Simulation summary

Compound & Theory & Remark & Phonon contribution to the entropy at 300 K [k_B per atom] & ZPE [meV atom⁻¹] \\
\hline
amorphous Al54Ti46 oxide & r2SCAN+rVV10 & a learned potential made the glass & 1.78 & 83.4 \\
glassy ITZO (In:Sn:Zn = 41:32:27) & r2SCAN+rVV10 & a learned potential made the glass & 2.62 & 62.5 \\
glassy ITZO (In:Zn:Sn = 39:32:29) & r2SCAN+rVV10 & a learned potential made the glass & 2.65 & 61.9 \\
glassy Nb-doped HfO2 (5 cation % Nb) & r2SCAN+rVV10 & a learned potential made the glass & 2.41 & 68.1 \\
glassy silicon-nitrogen-oxygen-hydrogen (70 at.% Si, 13 at.% N, 9 at.% O and 8 at.% H, density 2.172 g/cm³) & r2SCAN+rVV10 & a learned potential made the glass & 2.04 & 85.2 \\
glassy germanium-antimony-selenium (28 at.% Ge, 17 at.% Sb and 55 at.% Se) & r2SCAN+rVV10 & a learned potential made the glass & 5.06 & 24.8 \\
amorphous In6Ge5Se89 & r2SCAN+rVV10 & a learned potential made the glass & 5.29 & 24.5 \\
amorphous Si73Y11Al10Mg6 oxynitride with 20% N & r2SCAN+rVV10 & a learned potential made the glass & 1.67 & 98.8 \\
glassy Ta-Ge-Zr-O (cation ratio Ta:Ge:Zr = 58:30:12) & r2SCAN+rVV10 & a learned potential made the glass & 2.42 & 73.5 \\
Si$_{67}$C$_{13}$H$_{20}$ glass (at.%, ρ = 2.402 g/cm³) & r2SCAN+rVV10 & a learned potential made the glass; the alloy has partly unmixed & 1.88 & 111 \\
glassy Ti-doped Al2O3 (14 cation % Ti) & r2SCAN+rVV10 & a learned potential made the glass & 1.60 & 89.0 \\
amorphous In8Se72Te20 & r2SCAN+rVV10 & a learned potential made the glass & 5.51 & 22.0 \\
melt-quenched amorphous zirconium-titanium-iron-nickel (54 at.% Zr, 21 at.% Ti, 18 at.% Fe and 7 at.% Ni) & r²SCAN & a learned potential made the glass & 4.43 & 27.4 \\
glassy (Hf0.59Si0.41)O2 & r2SCAN+rVV10 & a learned potential made the glass & 2.15 & 82.3 \\
glassy germanium-antimony-tellurium-sulfur (19 at.% Ge, 36 at.% Sb, 28 at.% Te and 17 at.% S) & r2SCAN+rVV10 & a learned potential made the glass & 5.29 & 23.5 \\
glassy Ta-Ti-O (cation ratio Ta:Ti = 52:48) & r2SCAN+rVV10 & a learned potential made the glass & 2.26 & 73.4 \\
glassy silicon-nitrogen-oxygen (81 at.% Si, 12 at.% N and 7 at.% O, density 2.475 g/cm³) & r2SCAN+rVV10 & a learned potential made the glass & 2.15 & 72.7 \\
amorphous Hf58La23Si14Al5 oxynitride with 50% N & r2SCAN+rVV10 & a learned potential made the glass & 2.49 & 70.4 \\
glassy Ti-doped Al2O3 (21 cation % Ti) & r2SCAN+rVV10 & a learned potential made the glass & 1.65 & 87.7 \\
glassy germanium-antimony-tellurium (40 at.% Ge, 9 at.% Sb and 51 at.% Te) & r2SCAN+rVV10 & a learned potential made the glass & 5.58 & 20.2 \\
glassy germanium-selenium (6 at.% Ge and 94 at.% Se) & r2SCAN+rVV10 & a learned potential made the glass & 5.33 & 24.8 \\
amorphous Al83Hf17 oxynitride with 28% N & r2SCAN+rVV10 & a learned potential made the glass & 1.70 & 87.3 \\
glassy Zn-Sn-Ga-O (cation ratio Zn:Sn:Ga = 51:28:21) & r2SCAN+rVV10 & a learned potential made the glass & 2.56 & 64.1 \\
amorphous B45Si32N23 at 2.459 g/cm³ & r2SCAN+rVV10 & a learned potential made the glass; the alloy has partly unmixed & 1.37 & 108 \\